Calculated properties

- ZnO [P3m1], free holes: HSE06 + SOC Seebeck coefficient at 900 K and a carrier concentration of 1e+18 cm⁻³ 799 μV/K, Seebeck coefficient at 900 K and a carrier concentration of 1e+19 cm⁻³ 601 μV/K, Seebeck coefficient at 900 K and a carrier concentration of 1e+20 cm⁻³ 404 μV/K
- La3YO6 [Ia-3], electrons in the conduction band: HSE06 + SOC Seebeck coefficient at 900 K and a carrier concentration of 1e+18 cm⁻³ -575 μV/K, Seebeck coefficient at 900 K and a carrier concentration of 1e+19 cm⁻³ -378 μV/K, Seebeck coefficient at 900 K and a carrier concentration of 1e+20 cm⁻³ -190 μV/K, Seebeck coefficient at 900 K and a carrier concentration of 1e+21 cm⁻³ -44 μV/K
- β-Si3N4 [P63/m], electrons: r2SCAN + SOC Seebeck coefficient at 900 K and a carrier concentration of 1e+18 cm⁻³ -683 μV/K, Seebeck coefficient at 900 K and a carrier concentration of 1e+19 cm⁻³ -486 μV/K, Seebeck coefficient at 900 K and a carrier concentration of 1e+20 cm⁻³ -302 μV/K, Seebeck coefficient at 900 K and a carrier concentration of 1e+21 cm⁻³ -176 μV/K
- Zn3Ta2O8 [C2/c], free holes: HSE06 + SOC Seebeck coefficient at 900 K and a carrier concentration of 1e+18 cm⁻³ 847 μV/K, Seebeck coefficient at 900 K and a carrier concentration of 1e+19 cm⁻³ 649 μV/K, Seebeck coefficient at 900 K and a carrier concentration of 1e+20 cm⁻³ 450 μV/K, Seebeck coefficient at 900 K and a carrier concentration of 1e+21 cm⁻³ 252 μV/K
- r-BN [R3m], free holes: r2SCAN + SOC Seebeck coefficient at 900 K and a carrier concentration of 1e+18 cm⁻³ 798 μV/K, Seebeck coefficient at 900 K and a carrier concentration of 1e+19 cm⁻³ 600 μV/K, Seebeck coefficient at 900 K and a carrier concentration of 1e+20 cm⁻³ 402 μV/K, Seebeck coefficient at 900 K and a carrier concentration of 1e+21 cm⁻³ 205 μV/K
- LiAgV2O4F4 [P2/c], free holes: r2SCAN + SOC (remark: The holes are so heavy that they may hop rather than move in bands, which the calculation assumes) Seebeck coefficient at 900 K and a carrier concentration of 1e+18 cm⁻³ 900 μV/K, Seebeck coefficient at 900 K and a carrier concentration of 1e+19 cm⁻³ 704 μV/K, Seebeck coefficient at 900 K and a carrier concentration of 1e+20 cm⁻³ 506 μV/K, Seebeck coefficient at 900 K and a carrier concentration of 1e+21 cm⁻³ 308 μV/K
- CsAuSe3 [C2/c], holes: r2SCAN + SOC (remark: The undoped crystal's own electrons and holes change the coefficient by 10 μV/K or more up to 10¹⁸ per cm³ at 900 K, and the second set's often at heavier doping and lower temperature too. Those values hang on the gap, and on giving electrons and holes the same relaxation time. r2SCAN usually makes a gap too narrow. HSE06 gives these bands a gap of 1.71 eV) Seebeck coefficient at 900 K and a carrier concentration of 1e+18 cm⁻³ 696 μV/K, Seebeck coefficient at 900 K and a carrier concentration of 1e+19 cm⁻³ 510 μV/K, Seebeck coefficient at 900 K and a carrier concentration of 1e+20 cm⁻³ 316 μV/K, Seebeck coefficient at 900 K and a carrier concentration of 1e+21 cm⁻³ 146 μV/K
- BaYZn3GaO7 [P6_3mc], free holes: HSE06 + SOC Seebeck coefficient at 900 K and a carrier concentration of 1e+18 cm⁻³ 828 μV/K, Seebeck coefficient at 900 K and a carrier concentration of 1e+19 cm⁻³ 630 μV/K, Seebeck coefficient at 900 K and a carrier concentration of 1e+20 cm⁻³ 431 μV/K, Seebeck coefficient at 900 K and a carrier concentration of 1e+21 cm⁻³ 232 μV/K
- Sr3Sc4O9 [R3], electrons in the conduction band: r2SCAN + SOC Seebeck coefficient at 900 K and a carrier concentration of 1e+18 cm⁻³ -774 μV/K, Seebeck coefficient at 900 K and a carrier concentration of 1e+19 cm⁻³ -576 μV/K, Seebeck coefficient at 900 K and a carrier concentration of 1e+20 cm⁻³ -377 μV/K, Seebeck coefficient at 900 K and a carrier concentration of 1e+21 cm⁻³ -176 μV/K
- Cu2MgSiTe4 [I-42m], free holes: r2SCAN + SOC (remark: The undoped crystal's own electrons and holes change the coefficient by 10 μV/K or more up to 10¹⁸ per cm³ at 900 K, and the second set's often at heavier doping and lower temperature too. Those values hang on the gap, and on giving electrons and holes the same relaxation time. r2SCAN usually makes a gap too narrow. HSE06 gives these bands a gap of 1.37 eV) Seebeck coefficient at 900 K and a carrier concentration of 1e+18 cm⁻³ 485 μV/K, Seebeck coefficient at 900 K and a carrier concentration of 1e+19 cm⁻³ 433 μV/K, Seebeck coefficient at 900 K and a carrier concentration of 1e+20 cm⁻³ 248 μV/K, Seebeck coefficient at 900 K and a carrier concentration of 1e+21 cm⁻³ 113 μV/K
- InTiF5 [Immm], free holes: HSE06 + SOC Seebeck coefficient at 900 K and a carrier concentration of 1e+18 cm⁻³ 715 μV/K, Seebeck coefficient at 900 K and a carrier concentration of 1e+19 cm⁻³ 517 μV/K, Seebeck coefficient at 900 K and a carrier concentration of 1e+20 cm⁻³ 320 μV/K, Seebeck coefficient at 900 K and a carrier concentration of 1e+21 cm⁻³ 132 μV/K
- Tl2TiF6 [P-3m1], free holes: HSE06 + SOC Seebeck coefficient at 900 K and a carrier concentration of 1e+18 cm⁻³ 834 μV/K, Seebeck coefficient at 900 K and a carrier concentration of 1e+19 cm⁻³ 636 μV/K, Seebeck coefficient at 900 K and a carrier concentration of 1e+20 cm⁻³ 438 μV/K, Seebeck coefficient at 900 K and a carrier concentration of 1e+21 cm⁻³ 245 μV/K
- InAlSb2 [I-42d], electrons in the conduction band: HSE06 + SOC Seebeck coefficient at 900 K and a carrier concentration of 1e+18 cm⁻³ -584 μV/K, Seebeck coefficient at 900 K and a carrier concentration of 1e+19 cm⁻³ -392 μV/K, Seebeck coefficient at 900 K and a carrier concentration of 1e+20 cm⁻³ -222 μV/K, Seebeck coefficient at 900 K and a carrier concentration of 1e+21 cm⁻³ -102 μV/K
- wurtzite BeSe [P6_3mc], free holes: r2SCAN + SOC Seebeck coefficient at 900 K and a carrier concentration of 1e+18 cm⁻³ 635 μV/K, Seebeck coefficient at 900 K and a carrier concentration of 1e+19 cm⁻³ 438 μV/K, Seebeck coefficient at 900 K and a carrier concentration of 1e+20 cm⁻³ 251 μV/K, Seebeck coefficient at 900 K and a carrier concentration of 1e+21 cm⁻³ 103 μV/K
- PdGeO4 [C2/m], free holes: r2SCAN + SOC Seebeck coefficient at 900 K and a carrier concentration of 1e+18 cm⁻³ 824 μV/K, Seebeck coefficient at 900 K and a carrier concentration of 1e+19 cm⁻³ 626 μV/K, Seebeck coefficient at 900 K and a carrier concentration of 1e+20 cm⁻³ 428 μV/K, Seebeck coefficient at 900 K and a carrier concentration of 1e+21 cm⁻³ 235 μV/K
- Zn2Ta2O7 [C2/c], free holes: r2SCAN + SOC Seebeck coefficient at 900 K and a carrier concentration of 1e+18 cm⁻³ 824 μV/K, Seebeck coefficient at 900 K and a carrier concentration of 1e+19 cm⁻³ 626 μV/K, Seebeck coefficient at 900 K and a carrier concentration of 1e+20 cm⁻³ 427 μV/K, Seebeck coefficient at 900 K and a carrier concentration of 1e+21 cm⁻³ 231 μV/K
- ScInF6 [R-3], electrons: HSE06 + SOC Seebeck coefficient at 900 K and a carrier concentration of 1e+18 cm⁻³ -595 μV/K, Seebeck coefficient at 900 K and a carrier concentration of 1e+19 cm⁻³ -397 μV/K, Seebeck coefficient at 900 K and a carrier concentration of 1e+20 cm⁻³ -210 μV/K, Seebeck coefficient at 900 K and a carrier concentration of 1e+21 cm⁻³ -99 μV/K
- Pb2O(OH)I [C2/m], electrons in the conduction band: HSE06 + SOC Seebeck coefficient at 900 K and a carrier concentration of 1e+18 cm⁻³ -646 μV/K, Seebeck coefficient at 900 K and a carrier concentration of 1e+19 cm⁻³ -448 μV/K, Seebeck coefficient at 900 K and a carrier concentration of 1e+20 cm⁻³ -259 μV/K, Seebeck coefficient at 900 K and a carrier concentration of 1e+21 cm⁻³ -104 μV/K
- Ca2Ga2SiO6(OH)2 [I-42m], electrons in the conduction band: HSE06 + SOC Seebeck coefficient at 900 K and a carrier concentration of 1e+18 cm⁻³ -536 μV/K, Seebeck coefficient at 900 K and a carrier concentration of 1e+19 cm⁻³ -339 μV/K, Seebeck coefficient at 900 K and a carrier concentration of 1e+20 cm⁻³ -157 μV/K
- STAS (Sr3Al3TaSi2O14), free holes: HSE06 + SOC Seebeck coefficient at 900 K and a carrier concentration of 1e+18 cm⁻³ 810 μV/K, Seebeck coefficient at 900 K and a carrier concentration of 1e+19 cm⁻³ 612 μV/K, Seebeck coefficient at 900 K and a carrier concentration of 1e+20 cm⁻³ 413 μV/K, Seebeck coefficient at 900 K and a carrier concentration of 1e+21 cm⁻³ 214 μV/K
- Bi2GeTe4 [R-3m], holes: HSE06 + SOC Seebeck coefficient at 900 K and a carrier concentration of 1e+18 cm⁻³ 64 μV/K, Seebeck coefficient at 900 K and a carrier concentration of 1e+19 cm⁻³ 112 μV/K, Seebeck coefficient at 900 K and a carrier concentration of 1e+20 cm⁻³ 229 μV/K, Seebeck coefficient at 900 K and a carrier concentration of 1e+21 cm⁻³ 113 μV/K
- rock-salt MgSe [Fm-3m], electrons: r2SCAN + SOC Seebeck coefficient at 900 K and a carrier concentration of 1e+18 cm⁻³ -583 μV/K, Seebeck coefficient at 900 K and a carrier concentration of 1e+19 cm⁻³ -386 μV/K, Seebeck coefficient at 900 K and a carrier concentration of 1e+20 cm⁻³ -197 μV/K, Seebeck coefficient at 900 K and a carrier concentration of 1e+21 cm⁻³ -64 μV/K
- cristobalite-type BPO4 [I-4], electrons in the conduction band: HSE06 + SOC Seebeck coefficient at 900 K and a carrier concentration of 1e+18 cm⁻³ -562 μV/K, Seebeck coefficient at 900 K and a carrier concentration of 1e+19 cm⁻³ -364 μV/K, Seebeck coefficient at 900 K and a carrier concentration of 1e+20 cm⁻³ -178 μV/K
- Cu3VSeS3 [R3m], free holes: HSE06 + SOC Seebeck coefficient at 900 K and a carrier concentration of 1e+18 cm⁻³ 720 μV/K, Seebeck coefficient at 900 K and a carrier concentration of 1e+19 cm⁻³ 523 μV/K, Seebeck coefficient at 900 K and a carrier concentration of 1e+20 cm⁻³ 328 μV/K, Seebeck coefficient at 900 K and a carrier concentration of 1e+21 cm⁻³ 151 μV/K
- ScNbNi2Sn2 [R3m], free holes: r2SCAN + SOC (remark: The undoped crystal's own electrons and holes change the coefficient by 10 μV/K or more up to 10¹⁹ per cm³ at 600 K and up to 10²⁰ at 900 K, and the second set's often at heavier doping and lower temperature too. Those values, of which some even have their sign reversed, hang on the gap, and on giving electrons and holes the same relaxation time. HSE06 gives these bands a gap of 0.60 eV) Seebeck coefficient at 900 K and a carrier concentration of 1e+18 cm⁻³ -132 μV/K, Seebeck coefficient at 900 K and a carrier concentration of 1e+19 cm⁻³ -56 μV/K, Seebeck coefficient at 900 K and a carrier concentration of 1e+20 cm⁻³ 287 μV/K, Seebeck coefficient at 900 K and a carrier concentration of 1e+21 cm⁻³ 178 μV/K
- Rb2PtTe2 [Immm], holes: HSE06 + SOC Seebeck coefficient at 900 K and a carrier concentration of 1e+18 cm⁻³ 736 μV/K, Seebeck coefficient at 900 K and a carrier concentration of 1e+19 cm⁻³ 539 μV/K, Seebeck coefficient at 900 K and a carrier concentration of 1e+20 cm⁻³ 344 μV/K, Seebeck coefficient at 900 K and a carrier concentration of 1e+21 cm⁻³ 171 μV/K
- CaTaO2N [Pmc2_1], free holes: HSE06 + SOC Seebeck coefficient at 900 K and a carrier concentration of 1e+18 cm⁻³ 738 μV/K, Seebeck coefficient at 900 K and a carrier concentration of 1e+19 cm⁻³ 539 μV/K, Seebeck coefficient at 900 K and a carrier concentration of 1e+20 cm⁻³ 341 μV/K, Seebeck coefficient at 900 K and a carrier concentration of 1e+21 cm⁻³ 142 μV/K
- Ag2CdGeTeSe3 [Cm], holes: HSE06 + SOC Seebeck coefficient at 900 K and a carrier concentration of 1e+18 cm⁻³ 175 μV/K, Seebeck coefficient at 900 K and a carrier concentration of 1e+19 cm⁻³ 464 μV/K, Seebeck coefficient at 900 K and a carrier concentration of 1e+20 cm⁻³ 287 μV/K, Seebeck coefficient at 900 K and a carrier concentration of 1e+21 cm⁻³ 128 μV/K
- Ba6HfO8 [Fm-3m], electrons: r2SCAN + SOC Seebeck coefficient at 900 K and a carrier concentration of 1e+18 cm⁻³ -602 μV/K, Seebeck coefficient at 900 K and a carrier concentration of 1e+19 cm⁻³ -406 μV/K, Seebeck coefficient at 900 K and a carrier concentration of 1e+20 cm⁻³ -225 μV/K, Seebeck coefficient at 900 K and a carrier concentration of 1e+21 cm⁻³ -124 μV/K
- BaAg2GeSeS3 [P1], electrons in the conduction band: r2SCAN + SOC (remark: The undoped crystal's own electrons and holes change the coefficient by 10 μV/K or more up to 10¹⁸ per cm³ at 900 K, and the second set's often at heavier doping and lower temperature too. Those values hang on the gap, and on giving electrons and holes the same relaxation time. r2SCAN usually makes a gap too narrow. HSE06 gives these bands a gap of 1.46 eV) Seebeck coefficient at 900 K and a carrier concentration of 1e+18 cm⁻³ -548 μV/K, Seebeck coefficient at 900 K and a carrier concentration of 1e+19 cm⁻³ -379 μV/K, Seebeck coefficient at 900 K and a carrier concentration of 1e+20 cm⁻³ -196 μV/K, Seebeck coefficient at 900 K and a carrier concentration of 1e+21 cm⁻³ -76 μV/K
- CuMg2AlSe4 [I-42m], electrons in the conduction band: HSE06 + SOC Seebeck coefficient at 900 K and a carrier concentration of 1e+18 cm⁻³ -424 μV/K, Seebeck coefficient at 900 K and a carrier concentration of 1e+19 cm⁻³ -233 μV/K, Seebeck coefficient at 900 K and a carrier concentration of 1e+20 cm⁻³ -88 μV/K
- CaZn2(PO4)2 [P-1], electrons in the conduction band: HSE06 + SOC Seebeck coefficient at 900 K and a carrier concentration of 1e+18 cm⁻³ -552 μV/K, Seebeck coefficient at 900 K and a carrier concentration of 1e+19 cm⁻³ -356 μV/K, Seebeck coefficient at 900 K and a carrier concentration of 1e+20 cm⁻³ -171 μV/K